Formula  Space group  System  Method  Result
Ag3RbI6  Cmmm, #65  pressurized to 3 GPa  r²SCAN  longest distance from Ag to its first shell of neighbours 2.972 Å; change in volume -11.21 %
GaAg2BSSe3  P1, #1  biaxially strained by +1% in the (001) plane  r²SCAN  longest distance from Ag to its first shell of neighbours 2.800 Å; strain normal to the (001) plane -1.529 %